r²SCAN+D3(BJ)-ATM predicts that tetragonal Al1 Ca1 Mg1 Zn2 [I4̄m2, No. 119] has an E_form of -0.24 eV per atom. r²SCAN+rVV10 predicts that P-3m1 SrMg2N2(0001) on F-43m InSb(111)A has a separation work of 0.81 J/m2, a closest atomic contact across the interface of 2.32 angstrom and an interfacial dipole of -1.19 eV. r²SCAN with spin–orbit coupling gives triclinic Cs1 S3 [P1̄, No. 2] an intrinsic carrier concentration at 900 K of 7.6e+15 per cm³. r2SCAN meta-GGA predicts that orthorhombic Cr1 Ru3 [Pmm2, No. 25] has a nearest-neighbour Cr–Ru distance of 2.62 angstrom and a first-neighbor distance r(Ru–Ru) of 2.62 angstrom. r²SCAN+U predicts that triclinic As1 Ni2 O6 Zn1 [P1, No. 1] has an electron effective mass along a direction 12° from [001] of 3.0 m₀ and an electron effective mass in a direction tilted 14 degrees from the a axis of 6.6 m₀. r²SCAN+rVV10 with HSE06 band edges gives Zn on the Se site (ZnSe) in monoclinic Mg1 Se2 Zn1 [Cm, No. 8] (site 2a at 0.93 0 0.32, in the growth that favours it most) (remark: further charges may be stable) a charge-state +2 formation energy (EF at the VB maximum) of -0.14 eV, a charge-state +1 formation energy (EF at the VB maximum) of 1.23 eV, a charge-state 0 formation energy (EF at the VB maximum) of 2.84 eV, a charge-state -1 formation energy (EF at the VB maximum) of 5.47 eV and a charge-state -2 formation energy (EF at the VB maximum) of 8.54 eV. r²SCAN+D3(BJ) gives a sheet of SiP an E_vac − E_CBM of 4.14 eV. r2SCAN meta-GGA predicts that hexagonal Cu1 Lu1 O2 [P6₃/mmc, No. 194] (at 600 K) has a phonon thermal conductivity (κph) of 8.8 W/mK, an isotopically pure lattice thermal conductivity of 8.8 W/mK, a lattice thermal conductivity at a crystallite size of 100 nm of 5.2 W/mK, a thermal diffusivity due to phonons of 3.3 mm²/s, a constant-volume heat capacity of 2.70 MJ/(m³ K) and a heat-capacity-weighted anharmonic phonon linewidth as a percentage of frequency of 3.7. HSE06 hybrid DFT predicts that monoclinic C₆H₄ClNO₃ [P2₁/c, No. 14] has a theoretical min. direct gap of 4.10 eV and a theoretical band gap in the presence of spin-orbit coupling of 3.84 eV. r2SCAN meta-GGA gives cubic Hg1 Tl1 [Pm3̄m, No. 221] a compression modulus of 31 GPa. DFT-LDA predicts that tetragonal Sc5 Se4 Si1 [I4/m, No. 87] has an E_form of -1.64 eV per atom. r²SCAN+rVV10 gives ZrP2O6F2 [P-3m1] a nearest-neighbour P–O distance of 1.51 angstrom, a nearest-neighbour P–F distance of 1.55 angstrom and a nearest-neighbour Zr–O distance of 2.07 angstrom. r2SCAN meta-GGA predicts that rhombohedral Ba2 Cu3 [R3̄m, No. 166] has an average Bader charge of Ba of 1.14 e and an average Bader charge of Cu of -0.76 e. CAM-B3LYP predicts that orthorhombic Au1 Cl1 Rb2 [Cmcm, No. 63] (remark: without LO-TO splitting) has a maximum zone-center phonon frequency (no LO-TO splitting) of 145 1/cm. HSE06 hybrid DFT predicts that Li3Cu4SnO8 [C2/m] has a magnitude of the largest Cu magnetic moment within atomic spheres of 0.75 Bohr magnetons and a magnitude of the largest O magnetic moment within atomic spheres of 0.12 Bohr magnetons. r²SCAN+rVV10 with HSE06 band edges predicts that a S vacancy (VS) in trigonal molybdenum sulfoselenide [P3̄m1, No. 164] has an E_ZPL (hole capture, initial charge -1) of 0.95 eV, a relaxation energy for hole capture in charge state -1 of 0.07 eV, a peak emission energy Eem for hole capture at charge -1 (if radiative) of 0.88 eV and a PL band width W(300 K) for hole capture by the -1 state of 0.14 eV. r2SCAN meta-GGA predicts that In9Sn2Bi [P4/mmm] has a theoretical band gap in the presence of spin-orbit coupling of 0.00 eV. r2SCAN meta-GGA gives monoclinic Pd2 Sn1 Y1 [P2₁/m, No. 11] a worst-axis ρ0λ of 17.7 ×10⁻¹⁶ Ω m². r²SCAN+rVV10 predicts that Cs4TeSe [P4/mmm] has a maximum phonon frequency of 117 1/cm, a frequency of the uppermost LO branch as q → 0 of 117 1/cm, a mean vibrational frequency of 60 1/cm, a Debye temperature from the first moment of the phonon density of states of 115 K, a maximum phonon gap width Δω_max of 6 1/cm and an energy of zero-point lattice vibrations of 11.1 meV per atom. HSE06 hybrid DFT gives the (010) monoclinic Ag2 Cd1 S3 Se1 Si1 surface [Cm, No. 8] (3.9 Å film) a theoretical VBM–CBM gap of 2.90 eV. r²SCAN+U+rVV10 predicts that triclinic Cs1 I8 V2 [P1̄, No. 2] has a size of the spin moment per vanadium atom with spin-orbit interaction included of 1.74 Bohr magnetons and a total spin magnetic moment with spin-orbit coupling of 3.09 μB per formula unit. r2SCAN meta-GGA predicts that tetragonal Cs1 Cu2 F8 Rb1 [I4̄, No. 82] has an EFG tensor eigenvalue Vzz for Cs of -1.49 ×10²¹ V/m², a Cs quadrupolar asymmetry parameter ηQ of 0.00, a magnitude of the Cs quadrupole coupling constant of 0.124 MHz, a maximum cesium nuclear quadrupole resonance (NQR) frequency of 0.027 MHz, an EFG tensor eigenvalue Vzz for Rb of -0.70 ×10²¹ V/m² and a Rb quadrupolar asymmetry parameter ηQ of 0.00. r²SCAN with HSE06 band edges predicts that interstitial H in Sr2TiO(PO4)2 [Cc] (remark: further charges may be stable) has an ε(0/+) − Ev of 3.44 eV and an Ec − ε(0/+) of 1.09 eV. r²SCAN+rVV10 gives triclinic C₁₄H₁₁ClO₂ [P1̄, No. 2] a conduction-band density-of-states effective mass of 12 m₀, an effective density of states in the conduction band at 300 K of 1.1e+21 per cm³, a spacing of the two lowest CBs of 0.09 eV, a hole mass of 22 m₀, a density-of-states mass md* for holes of 13 m₀ and a valence-band effective DOS at 300 K of 1.1e+21 per cm³. r2SCAN meta-GGA predicts that Ag2Mg2F7 [Fd-3m] has a 4d orbital population per Ag atom (occupied states) of 9.6, an occupied Ag 4d band center relative to the Fermi level of -1.77 eV, a 2p orbital population per F atom (occupied states) of 5.8 and an occupied F 2p band center relative to the Fermi level of -3.31 eV. phonons at Γ and the response to a field (r²SCAN+rVV10) predicts that chalcopyrite CdSiSb₂ has a static dielectric constant εs (AMSET input) of 16.0 and an effective polar phonon frequency in energy units of 18 meV. r2SCAN meta-GGA predicts that Lu substituting for La in LaAu3As2 [P-1] (1 in 4) has an electronic DOS in a window of about ±0.4 eV centered on the Fermi energy of 0.176 states/eV per atom. r2SCAN meta-GGA predicts that monoclinic Ga2 La8 Ru1 [C2/m, No. 12] has a N(EF) of 0.75 per eV per atom. r2SCAN meta-GGA predicts that the (10-10) surface of IrSn4 [P3121] (ending in Sn over Ir) has a work function of 4.41 eV. PET-OMat-S (machine-learned potential) predicts that rhombohedral Hg3 Mg1 Se4 [R3m, No. 160] has an E_form of -0.45 eV per atom. r²SCAN+rVV10 predicts that K2TeI2Cl4 [I4/m] has a distance to the convex hull of 20 meV per atom, an energy of cohesion of 2.67 eV per atom, a mass density of 3.37 g/cc and a formation energy with SOC of -1.277 eV per atom. AM05 predicts that LaZn2SbAs [P4/nmm] has an electronic DOS in a window of about ±0.2 eV centered on the Fermi energy of 0.385 states/eV per atom.